Computed values

Formula	Space group	System	Functional	Result
orthorhombic UTiNb2O10	No. 70	at 300 K	DFT-r2SCAN	κ_L along a 3.2 W/m·K; κ_L,b 2.8 W/m·K; κ_L along c 2.1 W/m·K
Hf2ZrRu3	P-3m1	-	DFT-r2SCAN	K_0 204 GPa
tetragonal NdB2C2	No. 127	-	DFT-r2SCAN	real part of the dielectric constant at a wavelength of 633 nm 0.78; absorptive part ε_2 of the complex permittivity for 633 nm light 5.6
Ba11Sb10	Immm	-	r²SCAN+rVV10	Fermi-level density of states 0.027 per eV per atom
Ca2IrO4	I41/acd	-	DFT-r2SCAN	transport spin polarization -99 %
YCuAu4Ga2	R-3m	-	DFT-r2SCAN	plasma energy 5.89 eV; root-mean-square Fermi velocity 8.81 ×10⁵ m/s; ρ_0 × λ 12.7 ×10⁻¹⁶ Ω m²; plasma frequency along the direction where it is lowest 4.04 eV; maximum Drude plasma frequency 6.62 eV; electrical resistivity times electron mean free path (ρ·λ) for transport along the best axis 10.2 ×10⁻¹⁶ Ω m²
monoclinic C14H8Br2	No. 4	-	r²SCAN+rVV10	average QTAIM atomic volume of C 10.6 Å^3; average QTAIM atomic volume of H 6.5 Å^3; average QTAIM atomic volume of Br 34.1 Å^3
monoclinic MgNiNpO6	No. 15	-	r²SCAN+U	E_above_hull 151 meV atom⁻¹; calculated density 6.74 g/cm³